Fe$_{3}$C (20-21) (space group P6$_{3}$22, #182) | r²SCAN | vacuum work function: 4.18 eV
CsYBiH (space group P3m1, #156), on the lattice of CsInBiH | r²SCAN | lowest ω$_{opt}$(Γ) (< 0 if imaginary): 54.43 cm-1 | direction-averaged optical dielectric constant: 5.785 | directionally averaged long-wavelength refractive index: 2.405 | n$_{e}$ − n$_{o}$: -0.341
CsLaSTe (space group R3m, #160) | GGA-PBEsol | cell volume per atom: 36.1 Å3/atom
amorphous hafnium magnesium oxynitride (Hf$_{0.84}$Mg$_{0.16}$O$_{1.315}$N$_{0.35}$) | r2SCAN+rVV10 (remark: a learned potential made the glass) | density d: 8.95 g/cm3
MgV2Co3Sb3 (space group Cc) | r²SCAN | cell volume per atom: 16.4 Å3/atom
RbZnMoF$_{6}$ (space group Imma, #74) | r2SCAN+U | convex hull distance ΔE$_{hull}$: 5 meV/atom | ρ$_{calc}$: 4.00 g/cm3
La$_{2}$PdSi (space group P2$_{1}$/m, #11) | r²SCAN | reflectivity for light of wavelength 450 nm: 45 % | reflectivity for light of wavelength 550 nm: 48 % | reflectivity for light of wavelength 633 nm: 50 % | reflectivity for light of wavelength 650 nm: 50 %
Mg$_{2}$SnTa$_{2}$O$_{8}$ (space group C2/c, #15), 119Sn Mössbauer spectrum | r²SCAN | Sn isomer shift relative to CaSnO$_{3}$ or SnO$_{2}$: 4.34 mm/s | Sn quadrupole splitting: 0.29 mm/s | principal component of the electric field gradient at the tin site: -3.40 ×10²¹ V/m² | Sn-site field-gradient asymmetry parameter: 0.42
Ca3YGa4 (space group P4/mmm) | r²SCAN | orbital-resolved DOS at E$_{F}$ for Ca 3d (eV⁻¹ per Ca atom): 0.30 | orbital-resolved DOS at E$_{F}$ for Y 4d (eV⁻¹ per Y atom): 0.89 | orbital-resolved DOS at E$_{F}$ for Ga 4s (eV⁻¹ per Ga atom): 0.039 | orbital-resolved DOS at E$_{F}$ for Ga 4p (eV⁻¹ per Ga atom): 0.43
SiTe$_{2}$ (space group I-42d, #122), Sb substitutional on Te | r2SCAN+rVV10, against HSE06's band edges | position of the defect's donor level below E$_{CBM}$: 1.47 eV | E$_{A}$ − E$_{V}$ of the dopant: 0.94 eV | depth of the defect's deepest level from the nearer band edge: 0.61 eV
S (space group P4$_{2}$/mnm, #136), at 4 GPa | optB88-vdW (remark: doubtful) | near-Fermi-level density of states (DOS, window half-width ≈ 0.2 eV): 0.587 states/eV per atom | Fermi-surface average of v$_{F}$: 4.686 10⁵ m/s
NiRu$_{2}$Pt$_{8}$ (space group C2/m, #12) | r²SCAN | cell volume per atom: 14.7 Å3/atom
yavapaiite-type BaGe(PO4)2 (space group C2/m) | HSE | calculated E$_{g}$ (direct): 6.65 eV | calculated band gap including spin-orbit coupling: 6.54 eV
BaRh2B2 (space group I4/mmm) | r²SCAN | principal component of the electric field gradient at the boron site: 1.03 ×10²¹ V/m² | B-site field-gradient asymmetry parameter: 0.00 | absolute value of the nuclear quadrupole coupling constant of boron: 1.01 MHz | B NQR frequency ν$_{NQR}$ (highest line): 0.505 MHz
P63mc AlN(10-10) on Fm-3m PbSe(100) | r2SCAN+rVV10 | W$_{sep}$: 0.92 J/m² | smallest cross-interface atomic separation: 2.39 angstrom | dipole-induced potential shift at the interface: 0.19 eV
SrCaCl$_{2}$ (space group R-3m, #166) | r²SCAN | ρ$_{calc}$: 2.229 g/cm3 | average nearest-neighbor distance ⟨d$_{NN}$⟩: 2.802 angstrom | cell parameter a: 4.685 angstrom | unit cell dimension c: 23.35 angstrom | mean Cl-site bond distance (CN = 4): 2.889 angstrom
PbAcCuS$_{3}$ (space group P2$_{1}$/m, #11) | r2SCAN+rVV10 | hole effective mass at 19° from [10−1]: 1.8 m_e | hole effective mass along the b axis: 2.9 m_e | hole effective mass at 18° from [101]: 9.4 m_e
Sr4Ga2O7 (space group P21/c) | r2SCAN shifted to the HSE06 gap | static refractive index n(0): 1.80 | electronic dielectric constant: 3.23 | real refractive index (589 nm): 1.82 | zero-frequency electronic birefringence Δn(0): 0.011 | optical birefringence at 589 nm: 0.011 | Abbe number: 41
Mg$_{2}$Pd (space group I4/mmm, #139) | optB86b-vdW | lowest ω$_{opt}$(Γ) (< 0 if imaginary): 168.3 cm-1
Pd$_{5}$Pt$_{4}$Si$_{4}$ (space group I4/m, #87) | r²SCAN | volume-normalized absorption cross section of a small nanosphere in water (400–700 nm): 18 μm²/μm³ | volume-normalized absorption cross section of a small nanosphere in water (700–1350 nm): 4.6 μm²/μm³
Hf2NbV5S12 (space group P1), +2.4% biaxial strain in the (001) plane | r²SCAN | cell volume per atom: 20.6 Å3/atom
MoWBC2 (space group Imm2), 1 + 1 superlattice | PET-MAD-S 1.6 (machine-learned potential) | θ$_{D}$ from elastic constants: 544.7 K
Ba$_{3}$GeO$_{5}$ (space group I4/mcm, #140), hole-type charge carriers | r2SCAN + SOC | thermopower at 600 K for a doping level of 1e+18 cm⁻³: 801 uV/K | thermopower at 600 K for a doping level of 1e+19 cm⁻³: 603 uV/K | thermopower at 600 K for a doping level of 1e+20 cm⁻³: 404 uV/K | thermopower at 600 K for a doping level of 1e+21 cm⁻³: 206 uV/K
Pu2O(PO4)2 (space group Cmce) | r²SCAN | convex hull distance ΔE$_{hull}$: 0.0 meV/atom | cohesive energy: 5.94 eV atom⁻¹ | ρ$_{calc}$: 5.76 g/cm3 | energy of formation including the spin-orbit interaction: -2.976 eV atom⁻¹
La3Rh2Cu2Ge2Si2 (space group Immm) | r²SCAN | resistivity × MFP, worst axis: 22.9 ×10⁻¹⁶ Ω m²
pyroxene CaZnGe$_{2}$O$_{6}$, at 600 K | r²SCAN | frequency ω at which the normalized cumulative κ$_{L}$ of 100 nm grains reaches 50%: 73 cm-1 | frequency ω at which the normalized cumulative κ$_{L}$ of 100 nm grains reaches 90%: 287 cm-1
Ag$_{2}$Sb$_{2}$O$_{7}$ (space group C2/m, #12) | r²SCAN | lowest ω$_{opt}$(Γ) (< 0 if imaginary): 66.10 cm-1
Ga$_{3}$AlP$_{4}$ (space group I-42m, #121) | r²SCAN | optical dielectric constant calculated with r2SCAN: 8.79
Mg4STe3 (space group Pmn21) | SCAN+rVV10 | calculated energy band gap: 3.00 eV
HfCoNiSi$_{2}$ (space group Cccm, #66), -1.2% biaxial strain in the (001) plane | GGA-PBEsol | near-Fermi-level density of states (DOS, window half-width ≈ 0.2 eV): 0.596 states/eV per atom | strain energy E$_{s}$: 4.924 meV/atom | average in-plane stress (tensile positive): -4.863 GPa
Ti$_{5}$TaAl$_{4}$ (space group P4/mmm, #123) | r²SCAN | reflectivity for light of wavelength 450 nm: 53 % | reflectivity for light of wavelength 550 nm: 57 % | reflectivity for light of wavelength 633 nm: 57 % | reflectivity for light of wavelength 650 nm: 58 %
Ga8Te3Se4S (space group P1), Bi substituting for Te (site 1 of 3), 1 in 6 | DFT-LDA (remark: doubtful: it includes the strain energy of another functional's geometry) | energy of substitution: 1.26 eV